First-principles data

Task: estimate the r²SCAN+rVV10 result for tellurium (space group R-3m, no. 166).
Answer: average Bader charge of Te 0.00 e

Q: What does r²SCAN+rVV10 give for PdIBr4 (space group P-1, no. 2)?
A: The E above hull is 52 meV per atom, the cohesive energy is 2.18 eV atom⁻¹, the volumetric mass density is 4.64 g/cc and the formation energy with SOC is -0.206 eV atom⁻¹.

Q: What does DFT (r2SCAN) give for ScAgGe (space group Pnma)?
A: The intraband plasma frequency is 1.04 eV, the rms band velocity at the Fermi level is 2.55 ×10⁵ m/s, the resistivity–mean free path product (ρλ) is 132 ×10⁻¹⁶ Ω m², the smallest intraband plasma frequency is 0.66 eV, the maximum plasma frequency is 1.46 eV and the resistivity–mean free path product along the best axis is 73.1 ×10⁻¹⁶ Ω m².

Task: estimate the DFT (r2SCAN) result for lithium triniobate (space group C2/c, no. 15).
Answer: ω_max 905 cm-1, highest long-wavelength LO phonon frequency ω_LO 897 cm-1, average phonon frequency 376 cm-1, Debye temperature from the first moment of the phonon density of states 722 K, width of the largest phonon bandgap 73 cm-1 and zero-point energy 70.0 meV per atom

Task: estimate the DFT (r2SCAN) result for FeNiRhGa (space group F-43m, no. 216).
Answer: calculated band gap 0.00 eV

Task: estimate the DFT-PBEsol result for Pt2B (space group P63/mmc, no. 194).
Answer: D(E) averaged from about 0.4 eV below to about 0.4 eV above E_F 0.495 states/eV per atom

Task: estimate the DFT (r2SCAN) result for Zr3Ir2AuAl3 (space group P-62m, no. 189).
Answer: Au–Al nearest-neighbor distance 2.63 Å, Ir–Al nearest-neighbor distance 2.68 Å and Zr–Ir nearest-neighbor distance 2.82 Å

Task: estimate the r²SCAN+rVV10 result for TaN-terminated tungsten carbide-structured TaN(10−11) with a Ni(001) overlayer.
Answer: interface separation energy 4.04 J/m², work of adhesion W_ad (at most 2γ_metal) 4.04 J/m², Young–Dupré contact angle 67 deg and vertical distance across the interface 1.86 Å

Task: estimate the DFT (r2SCAN) result for Nb2Cr3Ru (space group P63/mmc, no. 194).
Answer: net magnetization 0.00 μB per atom

Task: estimate the DFT (r2SCAN) result for Ba2Sc2O5 (space group Pbam, no. 55).
Answer: principal EFG component V_zz at the Ba site -6.53 ×10²¹ V/m², barium electric field gradient (EFG) asymmetry parameter 0.74, Ba quadrupolar coupling constant C_Q (absolute value) 37.2 MHz, highest-frequency Ba NQR line 20.2 MHz, principal EFG component V_zz at the Sc site 4.76 ×10²¹ V/m² and scandium electric field gradient (EFG) asymmetry parameter 0.10

Q: What does DFT (r2SCAN) give for NiRu3Al4 (space group Pmmm)?
A: The bulk elastic modulus is 209 GPa.

Task: estimate the DFT (r2SCAN) result for Sc2FeRu5Si2 (space group P4/mbm).
Answer: mean atomic volume 14.7 Å^3/atom

Q: What does r²SCAN+rVV10 with HSE06 band edges give for a film of Zr(0001) [P63/mmc] on Ga2S3(010) [Cc] (remark: this method failed a lab check: a barrier's change between two metals on one substrate)?
A: The n-type barrier height is 1.39 eV and the p-type barrier height is 1.59 eV.

Q: What does DFT (LDA) give for a 2D form of ordered MoS0.5Te1.5 (space group Pmn21, no. 31) (2 layers) (remark: doubtful)?
A: The surface ionization energy is 4.52 eV.

Q: What does r²SCAN+rVV10 give for BaNb3Te3 (space group P21/m, no. 11)?
A: The calculated band gap is 0.00 eV.

Task: estimate the HSE12 result for V2NbSi2 (space group P4/mbm, no. 127).
Answer: D(E) averaged from about 0.2 eV below to about 0.2 eV above E_F 0.444 states/eV per atom

Q: What does DFT (r2SCAN) give for MgRh3Ga2 (space group P-3m1, no. 164)?
A: The Fermi-level density of states is 0.21 per eV per atom.

Q: What does DFT-PBEsol give for Nb substituting for V in V4Al5 (space group I4/mmm) (1 in 12)?
A: The substitution energy E_sub is -0.12 eV.

Task: estimate the DFT (r2SCAN) result for YNiPb (space group Pnma, no. 62).
Answer: G-modulus 39.7 GPa, Young's modulus 104 GPa, Poisson's coefficient ν 0.31, volumetric mass density 9.31 g/cc, inverse volume compressibility 90.2 GPa and elastic anisotropy (universal index) 0.58

Task: estimate the r²SCAN+rVV10 result for Ag(100) [Fm-3m] grown on NaTmS2(10-14) [R-3m], fit 2 (remark: this method failed a lab check: work of separation).
Answer: work of separation per unit area 0.785 J/m²

Q: What does DFT (r2SCAN) give for Co21Ga2B6 (space group Fm-3m)?
A: The on-site magnetic moment m_Ga is -0.05 μ_B and the on-site magnetic moment m_B is -0.09 μ_B.

Q: What does r²SCAN+rVV10 give for Ba2PdSb2 (space group C2/m, no. 12)?
A: The Fermi-level density of states is 0.49 per eV per atom.

Q: What does DFT-PBEsol give for NiCu2 (01-12) (space group P-3m1, no. 164) (no spin)?
A: The E_surf is 2.11 J/m².

Task: estimate the DFT (r2SCAN) result for Zr4RhSi (space group P4/mcc, no. 124).
Answer: Rh–Rh nearest-neighbor distance 2.71 Å, Si–Si nearest-neighbor distance 2.71 Å and Zr–Rh nearest-neighbor distance 2.82 Å

Task: estimate the r²SCAN+rVV10 result for Pt(110) [Fm-3m] grown on MgGeP2(110) [I-42d].
Answer: minimum interfacial distance 2.24 Å and interfacial dipole 0.850 eV

Q: What does DFT (r2SCAN) give for the (001) surface of TiWN2 (space group P4/mmm) (ending in WN over TiN)?
A: The work function Φ is 3.46 eV.

Task: estimate the r²SCAN+SOC result for tantalum pentoxide (space group Cmcm, no. 63).
Answer: valence-band spin splitting 0.00 meV, linear-in-k valence-band spin-splitting parameter 0.00 eV Å, conduction-band spin splitting 0.00 meV and conduction-band spin-splitting coefficient α 0.00 eV Å

Q: What does hybrid DFT (HSE06) give for Rb2CoFeS4 (space group Fddd, no. 70)?
A: The calculated band gap is 1.44 eV.

Q: What does r²SCAN+rVV10 give for Ag2ZnSnTe4 (space group I-4, no. 82)?
A: The G-modulus is 15 GPa and the Young's modulus is 41 GPa.

Q: What does DFT (r2SCAN) give for CaLa3Pd12 (space group P4/mmm, no. 123)?
A: The maximum ρλ over the transport axes is 26.4 ×10⁻¹⁶ Ω m².

Task: estimate the DFT (r2SCAN) result for NbV4Ir5 (space group P4/mmm).
Answer: bulk elastic modulus 275 GPa

Q: What does DFT (r2SCAN) give for HfZrCS (space group P63mc, no. 186)?
A: The 450 nm reflectance is 40 %, the 550 nm reflectance is 46 %, the 633 nm reflectance is 50 % and the 650 nm reflectance is 53 %.